| Crystal | Space group | Method | Remark | Result |
|---|---|---|---|---|
| orthorhombic Al<sub>2</sub>NP | Pmn2<sub>1</sub>, orthorhombic | DFT (PBEsol) | - | unit cell volume (Z = 2) 116.6 Å³; volume per atom 14.58 Å³ |
| hexagonal Mn<sub>3</sub>Ir | P6<sub>3</sub>/mmc, hexagonal | MACE-MPA-0 (machine-learned potential) | - | unit cell volume (Z = 2) 94.35 Å³ |
| pyrochlore Pb<sub>2</sub>Ta<sub>2</sub>O<sub>7</sub> | Fd-3m, cubic | r2SCAN meta-GGA | - | unit cell volume (88 atoms) 1232 Å³ |
| Cd2InBiO6 | R3 | vdW-DF-cx | - | unit cell volume (hexagonal axes, Z = 3) 413.0 Å³ |
| trigonal ScNb<sub>3</sub>In<sub>2</sub>C<sub>2</sub> | P3m1, trigonal | r2SCAN meta-GGA | - | unit cell volume (8 atoms) 130.2 Å³ |
| trigonal CoPd<sub>2</sub>In<sub>2</sub> | P3m1, trigonal | r2SCAN meta-GGA | doubtful | unit cell volume 90.82 Å³; number of formula units Z 1 |
| orthorhombic ZrSi<sub>2</sub>O<sub>6</sub> | C222, orthorhombic | PET-OMAD-S (machine-learned potential) | - | unit cell volume 308.1 Å³; number of atoms in the cell 18 |
| orthorhombic Pb<sub>3</sub>ZrTi<sub>2</sub>O<sub>9</sub> | Pmm2, orthorhombic | PET-OMat-S (machine-learned potential) | - | unit cell volume 214.7 Å³; number of formula units Z 1 |